Computed values

LiMgAu8Zn2Ga4 (space group I4/mmm) / GGA-PBEsol / density of states within about 0.4 eV of the Fermi energy: 0.253 states/eV per atom
ScAgZnAl (space group F-43m), Sn substituting for Al (SnAl), 1 out of 8 / r²SCAN / density of states within about 0.4 eV of the Fermi energy: 0.324 states/eV per atom
BaPdSn2 (space group Pnma) / MS-PBEl / density of states within about 0.4 eV of the Fermi energy: 0.418 states/eV per atom
Sc2HfN2 (space group Immm) / GGA-PBEsol / density of states within about 0.4 eV of the Fermi energy: 0.463 states/eV per atom / Γ-point frequency of the computational cell's topmost phonon branch: 549.2 cm^-1
copper zinc tin sulphide (space group Ama2) / HSE / density of states within about 0.4 eV of the Fermi energy: 0.115 states/eV per atom
Mg3Cd5Si4 (space group P-43m) / LDA / density of states within about 0.4 eV of the Fermi energy: 0.158 states/eV per atom / mixing energy relative to Mg2Si and Cd2Si in the Fm-3m structure: -30.82 meV/atom
NpSb (space group Fm-3m) / r²SCAN / density of states within about 0.4 eV of the Fermi energy: 1.698 states/eV per atom / degree of spin polarisation around EF: 94.29 % / largest local magnetic moment (spin contribution): 3.737 Bohr magnetons [lab value: ordered moment 2.5 μB (for Np, 4.2 K)]
LaY2Ag6Al6 (space group Fmmm) / HSE / density of states within about 0.4 eV of the Fermi energy: 0.419 states/eV per atom / mixing energy relative to YAg2Al2 and LaAg2Al2 in the I4/mmm structure: 0.186 meV/atom
Mn5Al3 (space group I4/mcm) / GGA-PBEsol / density of states within about 0.4 eV of the Fermi energy: 0.848 states/eV per atom / degree of spin polarisation around EF: 9.06 % / largest local magnetic moment (spin contribution): 2.166 Bohr magnetons
PbSi7C2Ge6 (space group Imm2) / r²SCAN / density of states within about 0.4 eV of the Fermi energy: 0.190 states/eV per atom
HfTi2Zn2Al2 (space group C2/m), +2.25% (001) biaxial strain, out-of-plane dimension fixed / rMS-RPBEl (remark: doubtful: the average over energy may be far from the value at the Fermi level itself, and can even change the other way) / density of states within about 0.4 eV of the Fermi energy: 0.741 states/eV per atom
cubic perovskite BaMoO3 (space group Pm-3m) / WC / density of states within about 0.4 eV of the Fermi energy: 0.405 states/eV per atom
FePt3Ni12 (space group P4/mmm) / r²SCAN / density of states within about 0.4 eV of the Fermi energy: 1.008 states/eV per atom / degree of spin polarisation around EF: -67.82 % / largest local magnetic moment (spin contribution): 3.113 Bohr magnetons
Zr2V3W (space group R-3m) / GGA-PBEsol / density of states within about 0.4 eV of the Fermi energy: 1.398 states/eV per atom / Hill-averaged shear modulus GH: 36.94 GPa / aggregate Young's modulus Y (VRH): 103.4 GPa / elastic constant C11: 210.9 GPa / elastic constant C12: 136.2 GPa / elastic constant C13: 153.6 GPa
Sr3RuO6 (space group R-3), neutral Sr vacancy, 40-atom cell / HSE / density of states within about 0.4 eV of the Fermi energy: 0.146 states/eV per atom / degree of spin polarisation around EF: 81.52 % / net spin magnetic moment per cell: 6 Bohr magnetons / largest local magnetic moment (spin contribution): 1.163 Bohr magnetons
Zr6RuAlC4 (space group P-6m2) / SCAN+rVV10 / density of states within about 0.4 eV of the Fermi energy: 0.344 states/eV per atom
ordered NbW0.5Mo0.5Se4 (space group P-6m2), Ta substituting for Nb (TaNb), 1 out of 6 / HSE06+D3(BJ) / density of states within about 0.4 eV of the Fermi energy: 0.319 states/eV per atom
Hf2CuAs4 (space group P-4m2), Ag substituting for Cu, 1 in 4 / SOGGA / density of states within about 0.4 eV of the Fermi energy: 0.233 states/eV per atom
ordered ZrPtSi0.25Ge0.75 (space group Pm) / r²SCAN / density of states within about 0.4 eV of the Fermi energy: 0.242 states/eV per atom
CaZn (space group P4/mmm), constrained to the EuZn lattice / HSE / density of states within about 0.4 eV of the Fermi energy: 0.602 states/eV per atom / Γ-point frequency of the computational cell's topmost phonon branch: 152.0 cm^-1
TaMnIrRh (space group Pmmm) / WC / density of states within about 0.4 eV of the Fermi energy: 0.781 states/eV per atom / degree of spin polarisation around EF: -26.07 % / largest local magnetic moment (spin contribution): 2.140 Bohr magnetons
Co5NiO8 (space group F-43m) / MS0 / density of states within about 0.4 eV of the Fermi energy: 0.693 states/eV per atom / degree of spin polarisation around EF: -14.69 % / largest local magnetic moment (spin contribution): 2.929 Bohr magnetons
Y6AsBi3Sb2 (space group C2) / vdW-DF-C09 / density of states within about 0.4 eV of the Fermi energy: 0.173 states/eV per atom
V15Mn (space group Cmmm), W substituting for vanadium (W_V) (site 1 of 7), 1 out of 30 / r2SCAN+rVV10 / density of states within about 0.4 eV of the Fermi energy: 1.388 states/eV per atom